Computed values

Compound	Space group	System	Functional	Remark	Result
CsCl-type IrAl	-	-	PBEsol + SOC	-	energy below which phonons contribute half of the electrical resistivity at 77 K 14 meV
CaNiGe2O6	#15	-	r2SCAN+U	-	specific heat at constant volume at 298 K 0.544 J/g·K
Ta6HfRu	Cmmm	-	r²SCAN	-	density 15.91 g/cc; average nearest-neighbor distance ⟨dNN⟩ 2.815 angstrom
SrCaZnSbAs	Cmc21	-	HSE06	-	calculated direct band gap 0.94 eV; calculated energy gap including spin-orbit interaction 0.79 eV; calculated direct band gap with SOC 0.79 eV
Sr2NiRh3	#166	-	r²SCAN	-	compression modulus 106 GPa
In on ZnSe(001)	-	-	r²SCAN	-	interfacial energy -0.07 J/m2
single-layer WS2 in contact with Pb(100)	-	-	r2SCAN+rVV10 with HSE06 band edges	this method failed a lab check: a barrier's change between two contacts, against spectra	φBn 0.465 eV; φBp 1.60 eV
FeZnSnO4	#74	neutral H interstitial, 28 atoms per supercell, pure elements as reference	HSE06	doubtful: it includes the strain energy of another functional's geometry	defect formation energy 2.0 eV
In4Nb2VPO16	#44	-	PBEsol	-	ΔE_mix vs. Amm2 In2NbVO8 and Amm2 In2NbPO8 3.401 meV per atom
Cd2PdF8	C2/m	-	r²SCAN	-	E_hull 41 meV per atom; cohesive energy per atom 3.20 eV per atom; density 5.39 g/cc
LaTiNi2Ge2	#164	-	HSE06	-	atomic volume 17 Å³ per atom
Dy5Co2B6	#166	-	r²SCAN	metallic, and in good metals electrons carry most of the heat	Pugh's ratio B/G 1.37; speed of longitudinal sound waves 4.94 km/s; transverse speed of sound 3.01 km/s; mean acoustic wave velocity 3.32 km/s; Debye temperature (ΘD) 402 K; lower limit of lattice thermal conductivity 1.0 W/m-K
Au6GaGe	#2	-	r²SCAN	-	Au 5d projected DOS at the Fermi level (states/eV per Au atom) 0.074; Ga 4s projected DOS at the Fermi level (states/eV per Ga atom) 0.10; Ga 4p projected DOS at the Fermi level (states/eV per Ga atom) 0.24; Ge 4s projected DOS at the Fermi level (states/eV per Ge atom) 0.023; Ge 4p projected DOS at the Fermi level (states/eV per Ge atom) 0.37
Ca2LaCuSe4	#63	-	r2SCAN+rVV10	-	atomic volume 25 Å³ per atom
VNb3C2N2	#156	-	MACE-MPA-0 (machine-learned potential)	without LO-TO splitting	maximum zone-center phonon frequency (no LO-TO splitting) 561 cm⁻¹
CuAu-ordered InGaSb2	#115	-	the study of doping limits (r2SCAN+rVV10, against HSE06's band edges)	-	n-type doping limit below the CBM -0.55 eV; EF − EV at the p-type doping limit -0.73 eV; minimum of the electron and hole doping limits -0.73 eV
C3H4N2OS	#14	-	r2SCAN+rVV10	-	EFG tensor eigenvalue Vzz for O -13.7 ×10²¹ V/m²; asymmetry parameter η of the O EFG tensor 0.31; magnitude of e²qQ/h at the O site 8.45 MHz; highest O NQR frequency 2.49 MHz; EFG tensor eigenvalue Vzz for S -21.8 ×10²¹ V/m²; asymmetry parameter η of the S EFG tensor 0.82
Li4BaSb2	#166	-	PBEsol	doubtful	direction-averaged optical dielectric constant 10.09; Tr(κL)/3 at room temperature 2.820 W/m-K; κL (⊥ c, 300 K) 3.188 W/m-K; lattice thermal conductivity κL along c at room temperature 2.086 W/m-K; average κL at room temperature (isotopically pure) 2.845 W/m-K; isotropically averaged refractive index n(λ → ∞) 3.176
Rb3Nb2Br9	#194	-	r2SCAN+rVV10	-	electron density-of-states effective mass 9.0 mₑ; effective density of states in the conduction band at room temperature 6.8e+20 per cm³; energy difference from the first conduction band to the next with the same spin 0.00 eV; hole eff. mass 3.2 mₑ; valence-band density-of-states effective mass 4.7 mₑ; effective density of states in the valence band at room temperature 2.6e+20 per cm³
ScGdO3	#206	configurationally random alloy	r²SCAN	-	average sphere-integrated spin moment magnitude per Gd atom 6.83 Bohr magnetons
ZrCuGe2	#129	-	r²SCAN	-	free-carrier plasma energy without interband screening 4.58 eV; lowest principal unscreened plasma frequency 3.54 eV; lowest bulk plasmon energy 17.78 eV; solar absorptance αs (opaque) 43 %; luminous transmittance of a 10 nm thick film 20 %; hyperbolic spectral bandwidth Δ(ħω) 0.00 eV
V6Mn5Ni	#71	-	r²SCAN	-	electron occupation of the 3d subshell per vanadium atom 3.9; occupied V 3d band center relative to the Fermi level -2.05 eV; electron occupation of the 3d subshell per manganese atom 5.8; occupied Mn 3d band center relative to the Fermi level -2.53 eV; electron occupation of the 3d subshell per nickel atom 8.7; occupied Ni 3d band center relative to the Fermi level -2.65 eV
Ti3MnIr2	#123	-	r²SCAN	-	lightness (L*) 80; CIELAB a* (+ red, − green) -1; b* coordinate in CIELAB colour space 2; metric chroma C*ab 2
SnTe2	#194	-	rVV10	doubtful	density of states N(E) averaged over approximately EF ± 0.2 eV 0.501 states/eV per atom; energy relative to the pyrite phase 94.69 meV per atom